formula & symmetry & case & method & remark & result \\
\hline
Hf$_{4}$Sb$_{3}$ & I-43d & - & r2SCAN & - & E$_{f}$ -0.52 eV atom⁻¹ \\
perovskite CrErO$_{3}$ & - & at 300 K & r²SCAN+U & - & a-axis phonon thermal conductivity κ$_{ph}$ 9.9 W/(m·K); lattice thermal conductivity along the b axis 8.3 W/(m·K); lattice part of the thermal conductivity along c 8.7 W/(m·K) \\
Ga$_{7}$AgEu$_{2}$ & P-4m2 & - & r2SCAN & - & occupation n_5d per Eu atom 1.7; normalized first moment of the occupied Eu 5d projected density of states about E$_{F}$ -3.16 eV; occupation n_4f per Eu atom 6.8; normalized first moment of the occupied Eu 4f projected density of states about E$_{F}$ -0.37 eV; occupation n_4d per Ag atom 9.7; normalized first moment of the occupied Ag 4d projected density of states about E$_{F}$ -5.33 eV \\
(001) NiCo$_{5}$Mn$_{6}$ surface & Immm & 12.0 Å film & HISS & - & DOS near E$_{F}$ (about ±0.2 eV) 0.279 states/eV per atom; spin polarisation in the vicinity of the Fermi level -31.49 %; max. atomic spin moment m$_{s}$ 4.019 μB \\
ordered Ge$_{0.25}$Si$_{0.75}$ & P-4m2 & - & PBEsol & - & calculated bandgap energy 0.25 eV \\
Al2Se2ICl & Cm & - & r²SCAN+rVV10 & - & b-axis hole effective mass 0.29 m₀; c-axis hole effective mass 4.5 m₀ \\
BaCa4Mg2 & Cmmm & - & r2SCAN & - & electric field gradient V$_{zz}$ at Ba 1.36 ×10²¹ V/m²; η of the EFG at Ba 0.36; unsigned quadrupole coupling constant (QCC) of Ba 7.75 MHz; highest-frequency Ba NQR line 3.96 MHz; electric field gradient V$_{zz}$ at Mg -0.89 ×10²¹ V/m²; η of the EFG at Mg 0.05 \\
CuLiS & P6$_{3}$/mmc & - & vdW-DF-cx & without LO-TO splitting & highest Γ-point phonon frequency 413 cm^-1 \\
Mo$_{2}$K$_{2}$O$_{7}$ & P-1 & - & r2SCAN & - & average electron effective mass 6.70 m₀ \\
BiHf$_{3}$ & Cmcm & - & r2SCAN & - & reflectivity (450 nm) 49 %; reflectivity (550 nm) 51 %; reflectivity (633 nm) 52 %; reflectivity (650 nm) 52 % \\
Ti$_{3}$C$_{2}$N & Immm & - & RPBE & - & Cl adsorption energy (RPBE) -0.58 eV; OH adsorption energy (RPBE) 0.03 eV; Cl adsorption energy minus OH adsorption energy (RPBE) -0.615 eV \\
Al$_{14}$Ca$_{11}$O$_{32}$ & C2 & - & r2SCAN & signs depend on the cell's orientation & 12 component of the linear electro-optic tensor r 0.49 pm/V; 61 component of the linear electro-optic tensor r 0.48 pm/V; 22 component of the linear electro-optic tensor r -0.46 pm/V; 63 component of the linear electro-optic tensor r 0.25 pm/V; 52 component of the linear electro-optic tensor r 0.21 pm/V; 41 component of the linear electro-optic tensor r 0.17 pm/V \\
HfCoCu & Cmcm & - & r2SCAN & - & occupation n_5d per Hf atom 3.2; normalized first moment of the occupied Hf 5d projected density of states about E$_{F}$ -2.40 eV; occupation n_3d per Co atom 8.0; normalized first moment of the occupied Co 3d projected density of states about E$_{F}$ -1.55 eV; occupation n_3d per Cu atom 9.7; normalized first moment of the occupied Cu 3d projected density of states about E$_{F}$ -3.36 eV \\
ordered AgIn$_{0.5}$Al$_{0.5}$Se$_{2}$ & I-4 & - & r²SCAN+rVV10 shifted to the HSE06 gap & - & calculated onset energy in excess of the band gap E$_{g}$ 0.13 eV; direct-transition absorption onset at α = 10 × 10⁴ cm⁻¹ 2.90 eV; direct optical absorption coefficient α at λ = 589 nm 4.5 per μm; limiting efficiency of a 0.5-micrometre-thick solar cell based on the direct absorption spectrum 26.7 % \\
ordered AuMg$_{0.5}$Zn$_{0.5}$ & P4/mmm & - & PBEsol & - & minimum optical phonon frequency ω$_{min}$ at the Γ point (imaginary modes negative) 63.54 cm^-1 \\
Pb2BiTe4 & C2/m & (001) surface & r²SCAN+rVV10 & - & vacuum work function 5.65 eV \\
ordered PdNiGe$_{0.5}$Si$_{0.5}$ & P4mm & - & r2SCAN & - & resistivity ρ at 300 K 10.8 μΩ-cm \\
ScCoIrGa & F-43m & - & r2SCAN & - & log-log slope of magnetic moment versus volume 3.68; K 154 GPa \\
Au2O3 & Fdd2 & interstitial H & r²SCAN with HSE06 band edges & further charges may be stable & number of unpaired electrons in the +1 charge state 0.00; number of unpaired electrons in the 0 charge state 1 \\
Rh$_{4}$Ni$_{2}$Sc$_{2}$B & I4/mmm & - & r2SCAN & - & log-log slope of magnetic moment versus volume 1.30; K 197 GPa \\
SnCuRu & P4/nmm & - & r2SCAN & - & calculated bandgap energy 0.00 eV \\
NbCr$_{3}$Ag$_{2}$S$_{8}$ & C2 & - & r2SCAN & - & convex hull distance ΔE$_{hull}$ 12 meV per atom; E$_{coh}$ per atom 4.17 eV atom⁻¹; density 4.43 g/cm3 \\
LiCrHfSe4 & P2/m & - & r2SCAN & - & critical temperature for antiferromagnetic order 56 K; mean-field estimate of the ordering temperature 111 K; Weiss temperature 42 K; magnon band width 37 meV; maximum spin wave speed c$_{max}$ 5.6 km s⁻¹; lowest spin-wave speed c$_{min}$ 1.5 km s⁻¹ \\
PtHfSi & P-62m & on the lattice of TiPtSi & r2SCAN & - & second-order elastic constant C$_{44}$ 151.2 GPa; Poisson's ratio from the Hill-averaged bulk and shear moduli 0.309; polycrystalline P-wave velocity 5.506 km s⁻¹; v$_{t}$ (polycrystal) 2.897 km s⁻¹; Debye characteristic temperature from elastic data 392.5 K \\
Sn$_{2}$PO$_{4}$Cl & Ama2 & holes in the valence band & HSE06 + SOC & - & thermopower S with 1e+18 carriers/cm³ at 600 K 597 μV K⁻¹; thermopower S with 1e+19 carriers/cm³ at 600 K 401 μV K⁻¹; thermopower S with 1e+20 carriers/cm³ at 600 K 226 μV K⁻¹; thermopower S with 1e+21 carriers/cm³ at 600 K 95 μV K⁻¹ \\
GaAgSe$_{2}$ & P4$_{2}$/m & - & PBEsol & - & hole effective mass m$_{h}$* harmonically averaged over directions 0.656 m₀; median energy of optical excitations 5.159 eV \\
Ti3RuSe6 & R-3 & - & HSE06 & - & calculated bandgap energy 0.16 eV \\
MgTi2O4 & P1 & - & r²SCAN+U shifted to the HSE06 gap & - & 589 nm index of refraction with vibration direction nearly normal to (001) 2.27; n(589 nm, E nearly ⊥ ac) 2.58; RI at 589 nm (vibration direction 5° from a) 2.62 \\
(NH4)2SrFe(CN)6·2H2O & C2/c & n-type carriers & r²SCAN + SOC & The electrons are so heavy that they may hop rather than move in bands, which the calculation assumes & thermopower S with 1e+18 carriers/cm³ at 600 K -754 μV K⁻¹; thermopower S with 1e+19 carriers/cm³ at 600 K -555 μV K⁻¹; thermopower S with 1e+20 carriers/cm³ at 600 K -357 μV K⁻¹; thermopower S with 1e+21 carriers/cm³ at 600 K -160 μV K⁻¹ \\
SnPd$_{5}$Mn & P4/mmm & - & r2SCAN & - & mean net atomic charge of Mn from Bader analysis 0.97 e; mean net atomic charge of Pd from Bader analysis -0.36 e; mean net atomic charge of Sn from Bader analysis 0.81 e \\
C$_{38}$H$_{38}$O$_{4}$ & P-1 & - & HSE06 & - & calculated minimum vertical gap between the valence and conduction bands 4.02 eV; calculated band-gap energy (incl. SOC) 3.85 eV \\
β-NaFeO2-structured MgSiN$_{2}$(100) with a Ni(111) overlayer & - & - & r²SCAN+rVV10 & this method failed its lab check & ideal work of separation 2.32 J/m2; metal–substrate work of adhesion W$_{a}$ (not exceeding 2σ_metal) 2.32 J/m2; wetting angle θ 93 degrees \\